Simulation summary

| Compound | Symmetry | Functional | Remark | Result |
|---|---|---|---|---|
| CaSn2O5 | Cmcm | hybrid DFT (HSE06) | - | electronic permittivity 3.48; refractive index 1.87; birefringence 0.035; reflectance below the gap 0.091; electronic polarisability 12.3 Å³ per formula unit |
| Rb$_{2}$WCl$_{6}$ | C2/m | hybrid DFT (HSE06) | - | electronic permittivity 3.04; refractive index 1.74; birefringence 0.017; reflectance below the gap 0.074; electronic polarisability 23.7 Å³ per formula unit |
| SrMnPtO$_{6}$ | P312 | hybrid DFT (HSE06) | - | electronic permittivity 8.56; refractive index 2.93; birefringence 1.344; reflectance below the gap 0.241; electronic polarisability 20.5 Å³ per formula unit |
| Y2Cu2O2SeS | P4mm | DFT (r2SCAN) | - | electronic permittivity 6.73; ionic permittivity 13.3; refractive index 2.59; birefringence 0.217; reflectance below the gap 0.197; electronic polarisability 19.8 Å³ per formula unit |
| CaTi$_{2}$O$_{5}$ | C2 | DFT (r2SCAN) | has imaginary modes | electronic permittivity 4.88; refractive index 2.21; birefringence 0.166; reflectance below the gap 0.142; electronic polarisability 12.8 Å³ per formula unit; highest polar longitudinal frequency 886 cm-1 |
| ScInCrF6 | C2 | hybrid DFT (HSE06) | - | electronic permittivity 2.43; refractive index 1.56; birefringence 0.014; reflectance below the gap 0.048; electronic polarisability 12.3 Å³ per formula unit |
| LaMgCuP$_{2}$ | P3m1 | DFT (r2SCAN) | - | electronic permittivity 12.0; ionic permittivity 8.09; refractive index 3.47; birefringence 0.037; reflectance below the gap 0.305; electronic polarisability 19.4 Å³ per formula unit |
| GeOF$_{2}$ | Pnna | r2SCAN and r2SCAN+rVV10 | - | electronic permittivity 2.22; ionic permittivity 1.92; refractive index 1.49; birefringence 0.067; reflectance below the gap 0.039; electronic polarisability 3.91 Å³ per formula unit |
| BaCo$_{2}$Si$_{2}$O$_{7}$ | C2/c | r2SCAN+U and HSE06 | - | electronic permittivity 3.03; ionic permittivity 6.24; refractive index 1.74; birefringence 0.027; reflectance below the gap 0.073; electronic polarisability 15.4 Å³ per formula unit |
| Nb-1212 (Sr$_{2}$GdCu$_{2}$NbO$_{8}$) | I4/mcm | r2SCAN and HSE06 | has imaginary modes | electronic permittivity 4.78; refractive index 2.19; birefringence 0.158; reflectance below the gap 0.138; electronic polarisability 23.1 Å³ per formula unit; highest polar longitudinal frequency 754 cm-1 |
| HfOSe | P213 | hybrid DFT (HSE06) | - | electronic permittivity 7.16; refractive index 2.67; birefringence 0.000; reflectance below the gap 0.208; electronic polarisability 7.85 Å³ per formula unit |
| InPaO3 | Pm-3m | hybrid DFT (HSE06) | - | electronic permittivity 5.71; lowest optical vibration at Γ -29 cm⁻¹; highest vibration at Γ, with the longitudinal shift 628 cm⁻¹ |
| TlAgS | Pnma | DFT (r2SCAN) | - | electronic permittivity 10.5; ionic permittivity 19.2; refractive index 3.24; birefringence 0.277; reflectance below the gap 0.279; electronic polarisability 13.2 Å³ per formula unit |
| Na$_{2}$Si$_{2}$S$_{5}$ | Cmcm | hybrid DFT (HSE06) | - | electronic permittivity 3.67; refractive index 1.92; birefringence 0.008; reflectance below the gap 0.099; electronic polarisability 23.7 Å³ per formula unit |
| Ag2SiS3 | C2/c | DFT (r2SCAN) | - | electronic permittivity 6.46; ionic permittivity 6.90; refractive index 2.54; birefringence 0.348; reflectance below the gap 0.189; electronic polarisability 19.8 Å³ per formula unit |
| K$_{2}$Co(CO$_{3}$)$_{2}$·4H$_{2}$O | P2$_{1}$/c | r2SCAN+U+rVV10 and HSE06 | - | electronic permittivity 2.34; ionic permittivity 3.27; refractive index 1.53; birefringence 0.069; reflectance below the gap 0.044; electronic polarisability 16.8 Å³ per formula unit |